DFT results

r2SCAN+D3(BJ) gives HP1-silicon disulfide (+2.4% uniaxial strain along [010], other dimensions held) a lowest Γ-point phonon frequency excluding acoustic modes (imaginary reported as negative) of 81.14 cm^-1.
r2SCAN with HSE06 band edges gives the Nb/Si(111) contact an n-SBH of 0.41 eV and a p-SBH of 0.70 eV. Measurements on Nb on Si find a Schottky barrier for electrons of 0.59 eV (lightly doped n-type, diode saturation current) and a Schottky barrier for holes of 0.41 eV (p-type Si).
PBEsol+D3(BJ) gives rhombohedral CaAsH (No. 160) (remark: doubtful: the gap is so narrow that the bands may be crossed or inverted) a theoretical VBM–CBM gap of 0.09 eV.
r²SCAN predicts that trigonal AlSiP (No. 156) (-3% biaxial strain in the (0001) plane) has a lattice strain Δd/d0 of the (0001) planes of 1.442 %.
r2SCAN+rVV10 gives I4/mmm NbGa3(001) on I-42d MgGeAs2(001) (remark: this method failed a lab check: work of separation) a work of separation of 1.86 J/m2.
r²SCAN gives rhombohedral potassium hexafluoroarsenate (No. 148) a highest polar LO phonon frequency of 734 cm^-1.
r²SCAN predicts that cubic PdTiGe (No. 216) has a lowest Γ-point phonon frequency excluding acoustic modes (imaginary reported as negative) of 205.1 cm^-1.
r2SCAN+rVV10 gives cubic N2H6Cl2 (No. 205) a Bader volume averaged over N sites of 12.4 Å³, a Bader volume averaged over H sites of 2.4 Å³ and a Bader volume averaged over Cl sites of 34.6 Å³.
r²SCAN predicts that orthorhombic AlAuSc2 (No. 38) has a total magnetic moment per atom of 0.07 μB/atom.
r²SCAN predicts that BaCa6 (C2/m) has a shear modulus G of 7.5 GPa, a modulus of elasticity of 19.3 GPa, a Poisson ratio (ν) of 0.28, a ρ of 1.95 g/cc, an inverse volume compressibility of 14.9 GPa and an AU of 5.2.
r2SCAN+rVV10 predicts that triclinic Er(IO3)3·2H2O (No. 2) has a mean atomic volume of 12.2 Å3/atom.
r2SCAN with HSE06 band edges predicts that V_S in triclinic UBa2Na2O2S4 (No. 2) (site 2i at 0.32 0.66 0.82, in the growth that favours it most) (remark: further charges may be stable) has a formation energy (EF = Eg/2) of 1.00 eV.
r2SCAN shifted to the HSE06 gap gives BaAg8S5 (P21/m) a theoretical optical absorption onset relative to Eg of 0.75 eV, an optical absorption edge at 10 μm⁻¹ (direct transitions only) of 2.60 eV, an α_dir(589 nm) of 1.3 per μm and a limiting efficiency of a 0.5-micrometre-thick solar cell based on the direct absorption spectrum of 12.8 %.
r2SCAN + SOC gives negative charge carriers (e⁻) in tetragonal lithium hexafluoroplatinate(IV) (No. 136) a Seebeck coefficient S at T = 900 K and doping concentration 1e+18 cm⁻³ of -848 μV/K, a Seebeck coefficient S at T = 900 K and doping concentration 1e+19 cm⁻³ of -650 μV/K, a Seebeck coefficient S at T = 900 K and doping concentration 1e+20 cm⁻³ of -451 μV/K and a Seebeck coefficient S at T = 900 K and doping concentration 1e+21 cm⁻³ of -252 μV/K.
r2SCAN+rVV10 with HSE06 band edges predicts that CuAu(101) in contact with YVO4(110) has an n-SBH of 0.414 eV.
HSE06 + SOC predicts that electrons in Sr(H2PO2)2 (C2/c) has a Seebeck coefficient S at T = 900 K and doping concentration 1e+18 cm⁻³ of -768 μV/K, a Seebeck coefficient S at T = 900 K and doping concentration 1e+19 cm⁻³ of -569 μV/K, a Seebeck coefficient S at T = 900 K and doping concentration 1e+20 cm⁻³ of -372 μV/K and a Seebeck coefficient S at T = 900 K and doping concentration 1e+21 cm⁻³ of -179 μV/K.
r²SCAN gives triclinic Li3GaB2O6 (No. 2) (at 600 K) a cubic-to-harmonic force ratio in percent at classical thermal displacements of 22, a percentage of the inverse lifetime of heat-carrying phonons due to four-phonon collisions of 18 and a coherence contribution to lattice thermal conductivity in percent of 27.
r²SCAN predicts that tetragonal Ni5SiSb (No. 123) (remark: metallic, and in good metals electrons carry most of the heat) has a B/G of 2.54, a longitudinal speed of sound of 5.81 km/s, a transverse sound velocity of 2.95 km/s, an average elastic wave velocity vm of 3.31 km/s, a θ_Debye of 426 K and a κL,min of 1.2 W m⁻¹ K⁻¹.
r2SCAN + SOC predicts that monoclinic RhCsH4 (No. 15) has a VB spin splitting of 0.00 meV, an α (VB spin splitting) of 0.00 eV Å, a spin splitting of the conduction band of 0.00 meV and a k-linear conduction-band spin-splitting coefficient of 0.00 eV Å.
r²SCAN predicts that triclinic Ga2MnSe2S2 (No. 1) (at 300 K) has a cubic-to-harmonic force ratio in percent at classical thermal displacements of 19, a percentage of the inverse lifetime of heat-carrying phonons due to four-phonon collisions of 8 and a coherence contribution to lattice thermal conductivity in percent of 1.
r2SCAN+U gives NaFe3O5 (F23) a mean atomic volume of 14.1 Å3/atom.
r2SCAN shifted to the HSE06 gap + SOC gives monoclinic Pb2AgCl5 (No. 15) a refractive index in the long-wavelength limit of 2.18, an electronic part of the relative permittivity (εel) of 4.74, a refractive index at 589 nm of 2.27, a Δn (long-wavelength limit) of 0.066, a birefringence Δn at 589 nm of 0.085 and an Abbe no. of 16.
r²SCAN gives CoAl2 (P4/mmm) a 11 component of the elastic stiffness tensor in Voigt notation of 288 GPa, a 12 component of the elastic stiffness tensor in Voigt notation of 34.0 GPa, a 13 component of the elastic stiffness tensor in Voigt notation of 50.6 GPa, a 33 component of the elastic stiffness tensor in Voigt notation of 371 GPa, a 44 component of the elastic stiffness tensor in Voigt notation of 58.1 GPa and a 66 component of the elastic stiffness tensor in Voigt notation of 58.1 GPa.
PBEsol predicts that Ca2InGaN2 (P4mm) has a C33 of 194.3 GPa, a C44 of 57.81 GPa, a Poisson's ratio (Hill) of 0.238, an isotropic aggregate VP of 5.527 km/s, a vt (polycrystal) of 3.239 km/s and a θD from elastic constants of 418.6 K.
HSE06 predicts that orthorhombic InAu4 (No. 74) (remark: doubtful: it includes the strain energy of another functional's geometry) has a ΔHf of -0.09 eV per atom.
r2SCAN+U predicts that monoclinic Mn2NaKF6 (No. 8) has an electron effective mass along a direction 18° from [001] of 0.55 m_e and an electron mass transverse to that direction of 0.54 m_e.
r²SCAN predicts that cubic NbYRa2O6 (No. 225) has a ΔHf of -3.33 eV per atom.
HSE06+D3 gives triclinic AuSeO3 (No. 2) a theoretical VBM–CBM gap of 2.50 eV.
r²SCAN gives tetragonal Al4Pd5Sc (No. 123) a real part of the dielectric function at 633 nm of -7.4 and an ε2 at 633 nm of 6.2.
PET-OMat-S (machine-learned potential) predicts that trigonal SnPbK2Sb2 (No. 156) has a mean atomic volume of 38.8 Å3/atom.
r²SCAN gives rhombohedral Ir3NpCs2O12 (No. 166) a magnetisation μ0M of 0.012 T and a spin polarisation at the Fermi level of 25 %.
r²SCAN predicts that trigonal Au2YLaSi2 (No. 164) has a reflectivity at 450 nm of 36 %, a reflectivity at 550 nm of 41 %, a reflectivity at 633 nm of 53 % and a reflectivity at 650 nm of 54 %.